r2SCAN+rVV10 gives Hg$_{24}$Zn$_{7}$NbSe$_{32}$ (space group I$\bar{4}$2m) a unit cell volume (Z = 2) of 3514 Å³.
MACE-MPA-0 (machine-learned potential) predicts that Ce2O2Te (space group P-3m1) has a unit cell volume of 104.9 Å³ and a number of atoms in the cell of 5.
PBEsol predicts that GaAlNP (space group P3m1) has a unit cell volume (4 atoms) of 61.73 Å³.
SOGGA11 predicts that LaYS2 (space group P4/mmm) has a unit cell volume (Z = 1) of 90.11 Å³ and a volume per atom of 22.53 Å³.
LDA gives BaRu2Cd (space group R-3m) a unit cell volume (hexagonal axes) of 296.8 Å³ and a number of formula units Z of 3.
PBE predicts that TaSiC2 (space group P3m1) has a unit cell volume of 99.54 Å³, a number of formula units Z of 2 and a volume per atom of 12.44 Å³.
r2SCAN+rVV10 gives Ag2HgSiPo4 (space group I-4) a unit cell volume of 548.2 Å³ and a number of formula units Z of 2.
r2SCAN gives Zn$_{3}$In$_{3}$Ga$_{8}$ (space group Immm) a unit cell volume of 535.1 Å³ and a number of atoms in the cell of 28.
r2SCAN gives Fe$_{3}$Al$_{2}$Sn (space group P$\bar{3}$m1) (remark: doubtful) a unit cell volume of 82.77 Å³ and a number of formula units Z of 1.
HSEsol predicts that tetragonal TlSe (space group I4/mcm) has a unit cell volume (Z = 8) of 442.9 Å³.
PBE gives La$_{3}$V$_{2}$B$_{3}$C$_{3}$ (space group P6$_{3}$/m) a unit cell volume of 351.6 Å³, a number of formula units Z of 2 and a volume per atom of 15.98 Å³.
revTPSS gives CoPS$_{3}$ (space group C2/m) (remark: it relaxed far from the starting structure) a unit cell volume (20 atoms) of 450.2 Å³.
rVV10 predicts that SnSe$_{5}$ (space group C2/m) has a unit cell volume of 314.7 Å³ and a number of atoms in the cell of 12.
PBE+rVV10L gives Ba$_{3}$ZrHf$_{2}$O$_{9}$ (space group P4/mmm) a unit cell volume of 222.2 Å³, a number of formula units Z of 1 and a volume per atom of 14.81 Å³.
PBEsol predicts that CrNi$_{2}$Al (space group Pm$\bar{3}$m) (remark: not the ground state) has a unit cell volume of 186.7 Å³ and a number of formula units Z of 4.
r2SCAN predicts that In3Al3P5Bi (space group Cm) has a unit cell volume of 593.6 Å³ and a number of formula units Z of 2.
r2SCAN+rVV10 predicts that WS$_{2}$ (space group P6$_{3}$/mmc) has a unit cell volume (Z = 2) of 108.4 Å³ and a volume per atom of 18.06 Å³.
HSE06+D3 gives SiSeS (space group P2$_{1}$/c) a unit cell volume (Z = 4) of 286.2 Å³.
HISS predicts that Ba3Zn2O5 (space group Immm) has a unit cell volume of 332.4 Å³ and a number of atoms in the cell of 20.
revPBE+D3 predicts that ScOs$_{2}$ (space group P6$_{3}$/mmc) has a unit cell volume (Z = 4) of 194.8 Å³ and a volume per atom of 16.23 Å³.
r2SCAN gives ordered Mg$_{1.25}$Cd$_{0.75}$HfO$_{4}$ (space group C2) a unit cell volume (56 atoms) of 701.7 Å³ and a volume per atom of 12.53 Å³.
r2SCAN predicts that HoVO4 (space group I41/a) has a unit cell volume of 278.2 Å³ and a number of atoms in the cell of 24.
r2SCAN predicts that RbVO(P$_{2}$O$_{7}$) (space group P2$_{1}$/c) has a unit cell volume of 708.0 Å³, a number of atoms in the cell of 48 and a volume per atom of 14.75 Å³.
optB88-vdW predicts that Cu2PbSe2Te (space group Imm2) has a unit cell volume (Z = 2) of 330.9 Å³ and a volume per atom of 27.57 Å³.
HISS predicts that CuInGe2O6 (space group R3) has a unit cell volume (hexagonal axes) of 292.9 Å³ and a number of atoms in the cell of 30.
PBEsol predicts that W3Ag (space group Cmmm) has a unit cell volume (8 atoms) of 127.3 Å³ and a volume per atom of 15.92 Å³.
r2SCAN predicts that Zr$_{8}$N$_{5}$ (space group P$\bar{4}$m2) has a unit cell volume (13 atoms) of 194.6 Å³.
r2SCAN gives LaBiGeN2O2 (space group P3m1) a unit cell volume of 125.3 Å³ and a number of formula units Z of 1.
PBEsol predicts that Ba$_{2}$RuTaO$_{6}$ (space group Fm$\bar{3}$m) has a unit cell volume of 524.0 Å³ and a number of formula units Z of 4.
MACE-MPA-0 (machine-learned potential) predicts that Fe5Pt2 (space group C2/m) has a unit cell volume (Z = 2) of 185.6 Å³.
PET-MAD-S 1.6 (machine-learned potential) gives Ba3In2As4 (space group C2/m) a unit cell volume (18 atoms) of 573.3 Å³.
SevenNet-0 (machine-learned potential) gives KBi2 (space group Fd-3m) a unit cell volume (24 atoms) of 886.8 Å³.